First-principles data

compound	symmetry	case	functional	result
AgGe₂AsSe₆	C2/c, #15	T = 300 K	r2SCAN+rVV10	lattice thermal conductivity 0.45 W m⁻¹ K⁻¹; lattice thermal conductivity κl in the absence of isotopic disorder 0.46 W m⁻¹ K⁻¹; lattice thermal conductivity κL for 100 nm grains 0.42 W m⁻¹ K⁻¹; lattice component of thermal diffusivity 0.29 mm²/s; isochoric heat capacity per unit volume 1.57 MJ/(m³ K); anharmonic phonon line width in % of frequency (heat-capacity-weighted average) 5.9
RuBaSbO₆	P312, #149	T = 300 K	r²SCAN	lattice contribution to the thermal conductivity parallel to a 7.9 W m⁻¹ K⁻¹; b-axis lattice thermal conductivity 7.9 W m⁻¹ K⁻¹; lattice thermal conductivity along the c axis 3.5 W m⁻¹ K⁻¹
Ga₂GeTe	I-42d, #122	T = 300 K	r2SCAN+rVV10	lattice contribution to the thermal conductivity parallel to a 11 W m⁻¹ K⁻¹; b-axis lattice thermal conductivity 11 W m⁻¹ K⁻¹; lattice thermal conductivity along the c axis 9.6 W m⁻¹ K⁻¹
ordered RuSb₀.₅As₁.₅	Pm, #6	T = 600 K	r²SCAN	lattice contribution to the thermal conductivity parallel to a 9.7 W m⁻¹ K⁻¹; b-axis lattice thermal conductivity 12 W m⁻¹ K⁻¹; lattice thermal conductivity along the c axis 9.4 W m⁻¹ K⁻¹
AlGaMgTe₂Se₂	P1, #1	T = 300 K	r2SCAN+rVV10	lattice thermal conductivity 6.0 W m⁻¹ K⁻¹; lattice thermal conductivity κl in the absence of isotopic disorder 6.2 W m⁻¹ K⁻¹; lattice thermal conductivity κL for 100 nm grains 3.2 W m⁻¹ K⁻¹; lattice component of thermal diffusivity 4.5 mm²/s; isochoric heat capacity per unit volume 1.35 MJ/(m³ K); anharmonic phonon line width in % of frequency (heat-capacity-weighted average) 0.86
CsGd2Ag3Se5	Cmcm	at 300 K	r2SCAN+rVV10	lattice contribution to the thermal conductivity parallel to a 1.3 W m⁻¹ K⁻¹; b-axis lattice thermal conductivity 0.72 W m⁻¹ K⁻¹; lattice thermal conductivity along the c axis 0.94 W m⁻¹ K⁻¹
lanthanum copper aluminum sulfide La₂CuAlS₅	Cmc2₁, #36	T = 300 K	r²SCAN	lattice thermal conductivity 1.8 W m⁻¹ K⁻¹; lattice thermal conductivity κl in the absence of isotopic disorder 1.8 W m⁻¹ K⁻¹; lattice thermal conductivity κL for 100 nm grains 1.4 W m⁻¹ K⁻¹; lattice component of thermal diffusivity 1.0 mm²/s; isochoric heat capacity per unit volume 1.78 MJ/(m³ K); anharmonic phonon line width in % of frequency (heat-capacity-weighted average) 2.6
ordered ZnSiAs₀.₅P₁.₅	C2, #5	T = 300 K	r²SCAN	lattice thermal conductivity 23 W m⁻¹ K⁻¹; lattice thermal conductivity κl in the absence of isotopic disorder 24 W m⁻¹ K⁻¹; lattice thermal conductivity κL for 100 nm grains 6.6 W m⁻¹ K⁻¹; lattice component of thermal diffusivity 13 mm²/s; isochoric heat capacity per unit volume 1.81 MJ/(m³ K); anharmonic phonon line width in % of frequency (heat-capacity-weighted average) 0.71